HSEsol predicts that double perovskite Ba2CoWO6 has an E_f of -2.63 eV atom⁻¹.
r2SCAN gives Ti8C2N3 (space group R-3m) an E_f of -1.31 eV atom⁻¹.
HSE06 gives CaLaZn2As2 (space group P-3m1) (remark: doubtful: it includes the strain energy of another functional's geometry) an E_f of -0.84 eV atom⁻¹.
r2SCAN gives Y3Zn9Ga2 (space group Immm) an E_f of -0.41 eV atom⁻¹.
PET-OMat-S (machine-learned potential) predicts that PdPt3Si4 (space group Cm) has an E_f of -0.64 eV atom⁻¹.
r2SCAN predicts that KSrBe2(BO3)2F (space group P6_3/m) has an E_f of -2.96 eV atom⁻¹.
SevenNet-l3i5 (machine-learned potential) gives Ba2CoGa (space group R3m) an E_f of -0.20 eV atom⁻¹.
HSE06 predicts that TaRhPtCu (space group F-43m) has an E_f of -0.55 eV atom⁻¹.
PBEsol gives Ti4RhIn (space group P4/mmm) an E_f of -0.39 eV atom⁻¹.
r2SCAN predicts that TiMnIr2 (space group Fm-3m) has an E_f of -0.78 eV atom⁻¹.
LDA predicts that K2NaInBr4 (space group P2/m) (remark: doubtful: it includes the strain energy of another functional's geometry) has an E_f of -1.59 eV atom⁻¹.
r2SCAN gives Ta2CoB2 (space group P4/mbm) an E_f of -0.70 eV atom⁻¹.